formula, symmetry, system, method, remark, result
HfSiS(001)/bcc tungsten(100) interface, -, -, r²SCAN+rVV10, -, work of separation 2.55 J/m²; shortest distance across 2.33 Å; contact potential 0.383 eV
LaBaNaBr₆, #143, -, DFT-PBEsol, -, density 4.847 g/cm³; mean distance to the nearest neighbour 3.079 Å; lattice constant a 8.086 Å; lattice constant c 4.711 Å; mean distance from the Ba site to its 9 nearest neighbours 3.287 Å
Zr2PtS4Se2, P3m1, -, r²SCAN+D3(BJ), -, hole mass (harmonic mean over directions) 1.372 m_e
Ga₃InP₂Sb₂, #160, applied [112̄0]–[11̄00] shear of +3%, DFT (LDA), -, energy relative to the unstrained cell 2.602 meV/atom; shear stress 1.105 GPa
Rh₆Hf₅Mg, #71, -, DFT-r2SCAN, -, unscreened plasma energy of free electrons 4.02 eV; least unscreened plasma energy over polarisations 2.91 eV; lowest plasmon 12.83 eV; plasmonic quality −ε1/ε2 at 633 nm 0.13; sunlight absorbed by an opaque piece 43 %; daylight through a 10 nm film 43 %
MoGe, Pm-3m, on the lattice of MoSi, DFT-PBEsol, doubtful, mean Fermi velocity 4.331 10⁵ m/s
Ga₃AuCu₄Y₂, #115, -, DFT-r2SCAN, -, elastic constant (C11) 128 GPa; elastic constant (C12) 88.9 GPa; elastic constant (C13) 99.7 GPa; elastic constant (C33) 139 GPa; elastic constant (C44) 37.2 GPa; elastic constant (C66) 35.8 GPa
PdNbTa₆, #65, -, DFT-r2SCAN, -, states at the Fermi level per eV per atom of its element (Ta 5d) 0.74; states at the Fermi level per eV per atom of its element (Nb 4d) 0.91; states at the Fermi level per eV per atom of its element (Pd 4d) 0.27
Sc₅SbTe₄, #71, -, r²SCAN+rVV10, -, interband ε2 (0.5 eV) 8.5; interband ε2 (0.75 eV) 4.2; interband ε2 (1 eV) 3.6; interband ε2 (1.25 eV) 4.2; interband ε2 (1.5 eV) 3.8; interband ε2 (2 eV) 5.1
PdCo₅S₈, #216, -, r²SCAN + spin-orbit coupling, -, "orbital moments (spins along a, Pd) 0.023 μB"
AgLa₄C, #15, -, DFT-r2SCAN, -, nearest neighbours (La–C) 2.51 Å; nearest neighbours (La–Ag) 3.12 Å
Cs3Ag2SrBr9, P-3m1, -, r²SCAN+rVV10, -, width of hyperbolic range 0.00 eV; mean interband ε2 from 800 to 2500 nm 6.6
Cs2Cd2Te2S, C2/m, -, r²SCAN+rVV10, -, energy above hull 8 meV/atom; cohesive energy 2.76 eV/atom; density 5.01 g/cm³; formation energy with spin-orbit coupling -1.003 eV/atom
RuCoPtPd, Pmmm, -, DFT-r2SCAN, -, density of states within about 0.2 eV of the Fermi level 0.850 states/eV per atom; mean Fermi velocity 3.691 10⁵ m/s; spin polarisation near the Fermi level -15.51 %; largest spin moment on one atom 2.181 μB
BiMgSrF, #129, -, r²SCAN+rVV10, -, field gradient Vzz (Sr) 4.48 ×10²¹ V/m²; field gradient's asymmetry (Sr) 0.00; quadrupole coupling size (Sr) 33.0 MHz; highest NQR line (Sr) 5.51 MHz; field gradient Vzz (Mg) -0.025 ×10²¹ V/m²; field gradient's asymmetry (Mg) 0.00
BiAgKCl₅(1 0 2̄), #15, -, DFT-r2SCAN, perhaps lowered by a distortion, surface energy 0.14 J/m²
amorphous 69ZnO-26HfO₂-5SiO₂ (mol%), -, -, r²SCAN+rVV10, a learned potential made the glass; this method failed its lab check; its conductivities tend to be low, Allen-Feldman thermal conductivity (100 K) 0.418 W/(m K); Allen-Feldman thermal conductivity (150 K) 0.544 W/(m K); Allen-Feldman thermal conductivity (200 K) 0.631 W/(m K); Allen-Feldman thermal conductivity (250 K) 0.691 W/(m K); Allen-Feldman thermal conductivity (400 K) 0.785 W/(m K); Allen-Feldman thermal conductivity (500 K) 0.813 W/(m K)
Ni₃Cs₂S₄, #194, "P substitutional on S (PS), 4e (0, 0, 0.15)", r²SCAN+rVV10 with HSE06 band edges, -, transition level above valence band (+1/0) 0.60 eV; transition level below conduction band (+1/0) 1.78 eV; transition level above valence band (0/-1) 1.38 eV; transition level below conduction band (0/-1) 1.00 eV
ordered W₀.₅Mo₀.₅O₃, #38, hole transport, r²SCAN + spin-orbit coupling, -, Seebeck coefficient at 600 K (doping 1e+18 per cm³) 789 μV/K; Seebeck coefficient at 600 K (doping 1e+19 per cm³) 590 μV/K; Seebeck coefficient at 600 K (doping 1e+20 per cm³) 392 μV/K; Seebeck coefficient at 600 K (doping 1e+21 per cm³) 195 μV/K
Al₅Ir₆Mg, #71, Ir-193 Mossbauer data, DFT-r2SCAN, -, mean isomer shift against Ir metal -0.44 mm/s
ZnHgSeS, #160, -, r²SCAN+rVV10, -, mean phonon frequency (Hg) 59 cm-1; mean phonon frequency (Zn) 144 cm-1; mean phonon frequency (Se) 154 cm-1; mean phonon frequency (S) 255 cm-1
LiGe₃P₃, #26, -, DFT-r2SCAN, -, shear modulus 23.6 GPa; Young's modulus 58.7 GPa; Poisson ratio 0.24; density 3.64 g/cm³; hydrostatic bulk modulus 35.1 GPa; universal anisotropy index 2.4
Sr3Sc2O5Te, P4/mmm, -, r²SCAN shifted to the HSE06 gap, -, onset of direct absorption at 1 per μm 3.55 eV; theoretical onset above band gap 0.38 eV; onset of direct absorption at 10 per μm 4.56 eV; direct absorption at 589 nm 0.00 per μm; efficiency of an ideal solar cell 0.5 μm thick by direct absorption 1.1 %
Be₂FrBO₃F₂, #155, +1% equibiaxial strain in (0001), PET-MAD-S 1.6+D3(BJ) (machine-learned potential), -, volume 14.2 Å³ per atom
Ti₄Sr₃BaO₁₂, #123, electrons in the conduction band, HSE06 + spin-orbit coupling, -, highest power factor over relaxation time (300 K) 22 ×10¹⁰ W/(m K² s); highest power factor over relaxation time (600 K) 61 ×10¹⁰ W/(m K² s); highest power factor over relaxation time (900 K) 96 ×10¹⁰ W/(m K² s)
BaTeO₃, #11, hole transport, r²SCAN + spin-orbit coupling, -, Seebeck coefficient at 900 K (doping 1e+18 per cm³) 783 μV/K; Seebeck coefficient at 900 K (doping 1e+19 per cm³) 584 μV/K; Seebeck coefficient at 900 K (doping 1e+20 per cm³) 386 μV/K; Seebeck coefficient at 900 K (doping 1e+21 per cm³) 185 μV/K
GaCsSe₃, #14, "P substitutional on Se (PSe), 4e (0.05, 0.68, 0.86), under optimal growth conditions for forming this defect", r²SCAN+rVV10 with HSE06 band edges, -, formation energy with Fermi level in mid gap 1.30 eV
SnIr₂Cr, #225, -, DFT-PBEsol, -, lowest optical phonon at the zone centre (negative if imaginary) 106.5 cm⁻¹
W₃Ta, #225, -, EAM (force field), -, volume 16.3 Å³ per atom
ZrBe2, P6/mmm, -, DFT-r2SCAN, -, states at the Fermi level 0.56 per eV per atom
YScCS, R3m, -, DFT-r2SCAN, -, shear modulus 83.8 GPa; Young's modulus 204 GPa; Poisson ratio 0.22; density 4.31 g/cm³; hydrostatic bulk modulus 120 GPa; universal anisotropy index 0.06
LiK₅SbAs, #160, -, DFT-PBEsol, -, mean electron mass 0.13 electron masses